{"compound": "tetragonal Mn5B2As", "space_group": "I4/mcm", "method": "DFT (PBE)", "total magnetic moment [μB per formula unit]": 9.02}
{"compound": "monoclinic CoPdFe6Pt2Ni6", "space_group": "Cm", "method": "r2SCAN meta-GGA", "remark": "another spin order may be lower", "total spin moment [μB per formula unit]": 25.36}
{"compound": "monoclinic MnCo2Pt8", "space_group": "C2/m", "method": "vdW-DF-cx", "total spin moment [μB/formula unit]": 9.28}
{"compound": "hexagonal Y2TcOs3", "space_group": "P6_3/mmc", "method": "r2SCAN meta-GGA", "total spin moment [μB per formula unit]": 0.00}
{"compound": "cubic TiBr2 (titanium dibromide)", "space_group": "Fm-3m", "method": "r2SCAN+rVV10", "remark": "another spin order may be lower", "total spin moment [μB per formula unit]": 2.00}
{"compound": "rhombohedral TlSnCl3 (thallium tin trichloride)", "space_group": "R3c", "method": "r2SCAN meta-GGA", "net magnetic moment per f.u. [Bohr magnetons]": 0.00}
{"compound": "Mn2CoNi4Cu", "space_group": "I4/mmm", "method": "r2SCAN meta-GGA", "magnetic moment per formula unit [μB]": 11.5}
{"compound": "CdCl2-type nickel iodide", "space_group": "R-3m", "method": "DFT-LDA", "remark": "not the ground state", "total spin moment [μB per formula unit]": 1.85}
{"compound": "CsKLa2O4", "space_group": "C2/m", "method": "DFT (PBEsol)", "magnetic moment [μB per formula unit]": 0.00}
{"compound": "tetragonal Mn2Co4Ga2C", "space_group": "I4/mmm", "method": "r2SCAN meta-GGA", "magnetic moment [μB/formula unit]": 10.01}
{"compound": "orthorhombic BaCdO2", "space_group": "Pnma", "method": "r2SCANh", "net magnetic moment [μB/formula unit]": 0.00}
{"compound": "Ba3ZrRu2O9", "space_group": "P-3m1", "method": "DFT (PBEsol)", "remark": "another spin order may be lower", "net moment per formula unit [μB]": 3.97}
{"compound": "Zr2TiO6", "space_group": "P21/c", "method": "r2SCAN meta-GGA", "magnetic moment [μB/formula unit]": 0.00}
{"compound": "monoclinic Bi24PtSb7Se48", "space_group": "Cm", "method": "r2SCAN+rVV10", "remark": "the magnetic order is undecided", "total magnetic moment [μB per formula unit]": 1.00}
{"compound": "ZrCrCN", "space_group": "P3m1", "method": "r2SCAN meta-GGA", "remark": "another spin order may be lower", "net magnetic moment per f.u. [Bohr magnetons]": 2.22}
{"compound": "CrP2O7", "space_group": "P21/c", "method": "r2SCAN+U", "net magnetic moment [μB/formula unit]": 2.0}
{"compound": "rhombohedral Rb3Mo2Br9", "space_group": "R3m", "method": "r2SCAN+rVV10", "total magnetic moment [μB/formula unit]": 6.00}
{"compound": "rhombohedral PtTe", "space_group": "R-3m", "method": "rev-vdW-DF2", "magnetic moment [μB per formula unit]": 0.00}
{"compound": "monoclinic CsTaB2O6", "space_group": "C2/m", "method": "r2SCAN meta-GGA", "total spin moment per formula unit [μB]": 0.00}
{"compound": "Y2GaTe", "space_group": "P63/mmc", "method": "DFT (PBEsol)", "net moment per formula unit [μB]": 0.00}
{"compound": "tetragonal Pt4NiCu5", "space_group": "P4/mmm", "method": "vdW-DF-C09", "magnetic moment per formula unit [μB]": 0.44}
{"compound": "monoclinic Na3Zr2ClO6", "space_group": "Cm", "method": "r2SCAN meta-GGA", "total spin moment [μB per formula unit]": 0.00}
{"compound": "Y2RuCu", "space_group": "Fm-3m", "method": "r2SCAN meta-GGA", "total magnetic moment [μB/formula unit]": 0.00}
{"compound": "monoclinic Fe3Ni4", "space_group": "C2/m", "method": "DFT (PBE)", "remark": "another spin order may be lower", "magnetic moment per formula unit [μB]": 10.42}